r²SCAN+rVV10 with HSE06 band edges predicts that Mn on Cu's site in AgCuCdSiTe4 (space group I-4) (remark: further charges may be stable) has a unpaired electrons (charge +1) of 5. r²SCAN with HSE06 band edges gives aluminum-site magnesium in spodumene (LiAlSi₂O₆) (remark: further charges may be stable) a unpaired electrons (charge 0) of 1 and a unpaired electrons (charge -1) of 0.00. r²SCAN+rVV10 with HSE06 band edges predicts that N on Se's site in Cd4SeS3 (space group Pmn21) (remark: further charges may be stable) has a unpaired electrons (charge 0) of 1 and a unpaired electrons (charge -1) of 0.00. r²SCAN with HSE06 band edges predicts that silicon-site aluminum in orthorhombic La₂SiO₄Se (space group Pbcm) has a unpaired electrons (charge +1) of 0.00, a unpaired electrons (charge 0) of 1 and a unpaired electrons (charge -1) of 0.00. r²SCAN+rVV10 with HSE06 band edges predicts that a vacancy on the cesium sublattice in orthorhombic CsAgCl₂ (space group Cmcm) (remark: further charges may be stable) has a unpaired electrons (charge 0) of 1 and a unpaired electrons (charge -1) of 0.00. r²SCAN with HSE06 band edges gives a selenium antisite on the boron site in monoclinic Ag₂B₂SeS₃ (space group C2) a unpaired electrons (charge +1) of 0.00, a unpaired electrons (charge 0) of 1, a unpaired electrons (charge -1) of 0.00, a unpaired electrons (charge -2) of 1 and a unpaired electrons (charge -3) of 0.00. r²SCAN with HSE06 band edges gives a tellurium self-interstitial in tetragonal Sr₂TeF₂ (space group I4/mmm) (remark: further charges may be stable) a unpaired electrons (charge 0) of 0.00, a unpaired electrons (charge -1) of 1 and a unpaired electrons (charge -2) of 0.00. r²SCAN with HSE06 band edges predicts that La on W's site in La2W2O9 (space group P-1) (site 2i at 0.34 0.35 0.8) has a unpaired electrons (charge +3) of 0.00, a unpaired electrons (charge +2) of 1, a unpaired electrons (charge +1) of 0.00, a unpaired electrons (charge 0) of 1 and a unpaired electrons (charge -3) of 0.00. r²SCAN with HSE06 band edges predicts that a niobium antisite on the gallium site in tetragonal Sr₂GaNbO₆ (space group I4/m) (remark: further charges may be stable) has a unpaired electrons (charge +2) of 0.00, a unpaired electrons (charge +1) of 1, a unpaired electrons (charge 0) of 2 and a unpaired electrons (charge -1) of 3. r²SCAN+rVV10 with HSE06 band edges predicts that aluminum-site beryllium in trigonal Mg₂Al₂S₅ (space group P3̄m1) (remark: further charges may be stable) has a unpaired electrons (charge 0) of 1 and a unpaired electrons (charge -1) of 0.00. r²SCAN with HSE06 band edges predicts that gallium-site cerium in monoclinic Ga₄TiO₈ (space group C2/m) (Wyckoff 4i, at 0.24 0 0.64 in direct coordinates) (remark: further charges may be stable) has a unpaired electrons (charge +1) of 0.00 and a unpaired electrons (charge 0) of 1. r²SCAN with HSE06 band edges predicts that N on O's site in Ba2SrWO6 (space group C2/m) (site 8j at 0.04 0.27 0.32) has a unpaired electrons (charge +3) of 0.00, a unpaired electrons (charge +2) of 1, a unpaired electrons (charge +1) of 0.00 and a unpaired electrons (charge -1) of 0.00. r²SCAN with HSE06 band edges predicts that Sr vacancy in β-SrCN2 (space group R-3m) (remark: further charges may be stable) has a unpaired electrons (charge 0) of 0.00, a unpaired electrons (charge -1) of 1 and a unpaired electrons (charge -2) of 0.00. r²SCAN with HSE06 band edges predicts that a vacancy on the titanium sublattice in tetragonal Ti₂Pd₂AlSb (space group I4̄2d) (remark: further charges may be stable) has a unpaired electrons (charge -3) of 1 and a unpaired electrons (charge -4) of 0.00. r²SCAN with HSE06 band edges gives B vacancy in Ba3Si2B6O16 (space group P-1) (site 2i at 0.48 0.09 0.25) (remark: further charges may be stable) a unpaired electrons (charge +1) of 0.00, a unpaired electrons (charge 0) of 1, a unpaired electrons (charge -2) of 1 and a unpaired electrons (charge -3) of 0.00. r²SCAN with HSE06 band edges predicts that oxygen-site nitrogen in rhombohedral In₆TeO₁₂ (space group R3̄) (18f (0.03, 0.18, 0.88)) has a unpaired electrons (charge +1) of 2, a unpaired electrons (charge 0) of 1 and a unpaired electrons (charge -1) of 0.00. r²SCAN with HSE06 band edges predicts that an oxygen self-interstitial in tetragonal CaCu₂O₄ (space group I4₁/a) has a unpaired electrons (charge +1) of 1 and a unpaired electrons (charge 0) of 0.00. r²SCAN with HSE06 band edges predicts that a silicon antisite on the magnesium site in olivine-type Mg₂SiS₄ (4a (0, 0, 0)) has a unpaired electrons (charge +2) of 0.00, a unpaired electrons (charge +1) of 1 and a unpaired electrons (charge 0) of 0.00. r²SCAN with HSE06 band edges predicts that yttrium-site calcium in xenotime yttrium phosphate (space group I4₁/amd) (remark: further charges may be stable) has a unpaired electrons (charge 0) of 1 and a unpaired electrons (charge -1) of 0.00. r²SCAN with HSE06 band edges gives a sulfur antisite on the aluminum site in monoclinic Ag₂Al₂TeS₃ (space group C2) a unpaired electrons (charge +2) of 1, a unpaired electrons (charge +1) of 0.00, a unpaired electrons (charge 0) of 1, a unpaired electrons (charge -1) of 0.00 and a unpaired electrons (charge -3) of 0.00. r²SCAN with HSE06 band edges predicts that a potassium antisite on the cadmium site in rhombohedral K₂Cd(SeO₃)₂ (space group R3̄m) (remark: further charges may be stable) has a unpaired electrons (charge 0) of 1 and a unpaired electrons (charge -1) of 0.00. r²SCAN with HSE06 band edges gives H on O's site in B-Ta2O5 (space group C2/c) (site 8f at 0.11 0.45 0.97) (remark: further charges may be stable) a unpaired electrons (charge +1) of 0.00 and a unpaired electrons (charge 0) of 1. r²SCAN with HSE06 band edges gives an aluminum antisite on the nitrogen site in B1 aluminum nitride (remark: further charges may be stable) a unpaired electrons (charge +4) of 0.00, a unpaired electrons (charge +3) of 1, a unpaired electrons (charge +1) of 1, a unpaired electrons (charge 0) of 0.00, a unpaired electrons (charge -1) of 1 and a unpaired electrons (charge -2) of 0.00. r²SCAN+rVV10 with HSE06 band edges predicts that scandium-site vanadium in rhombohedral scandium iodide (space group R3̄) has a unpaired electrons (charge +1) of 1, a unpaired electrons (charge 0) of 2 and a unpaired electrons (charge -1) of 3. r²SCAN with HSE06 band edges predicts that magnesium-site lithium in brannerite-type magnesium metavanadate (space group C2/m) has a unpaired electrons (charge +3) of 0.00, a unpaired electrons (charge +2) of 1, a unpaired electrons (charge +1) of 0.00 and a unpaired electrons (charge -1) of 0.00. r²SCAN with HSE06 band edges gives Hf vacancy in HfZr3O8 (space group I-42m) a unpaired electrons (charge +4) of 0.00, a unpaired electrons (charge +2) of 0.00, a unpaired electrons (charge +1) of 1, a unpaired electrons (charge -1) of 1 and a unpaired electrons (charge -2) of 0.00. r²SCAN with HSE06 band edges gives oxygen-site nitrogen in orthorhombic Ti₃Sn₇O₂₀ (space group Cmmm) (Wyckoff position 4h (0.19, 0, 0.5)) a unpaired electrons (charge 0) of 1 and a unpaired electrons (charge -1) of 0.00. r²SCAN with HSE06 band edges gives a vacancy on the germanium sublattice in monoclinic barium orthogermanate (space group P2₁/c) (remark: further charges may be stable) a unpaired electrons (charge -4) of 0.00. r²SCAN with HSE06 band edges gives a silicon self-interstitial in high-pressure clinoenstatite (magnesium metasilicate) (space group C2/c) a unpaired electrons (charge +4) of 0.00, a unpaired electrons (charge +3) of 1, a unpaired electrons (charge +2) of 0.00, a unpaired electrons (charge 0) of 0.00, a unpaired electrons (charge -1) of 1 and a unpaired electrons (charge -2) of 0.00. r²SCAN with HSE06 band edges predicts that a vacancy on the tin sublattice in monoclinic RhSnS (space group P2₁/c) has a unpaired electrons (charge 0) of 2 and a unpaired electrons (charge -1) of 1. r²SCAN+rVV10 with HSE06 band edges gives selenium-site fluorine in triclinic Rb₃GePSe₇ (space group P1̄) (Wyckoff 2i, at 0.46 0.08 0.28 in direct coordinates) a unpaired electrons (charge +1) of 0.00, a unpaired electrons (charge 0) of 1 and a unpaired electrons (charge -1) of 0.00. r²SCAN with HSE06 band edges predicts that Y on V's site in scheelite-type YVO4 (space group I41/a) (remark: further charges may be stable) has a unpaired electrons (charge +2) of 0.00, a unpaired electrons (charge -1) of 1 and a unpaired electrons (charge -2) of 0.00.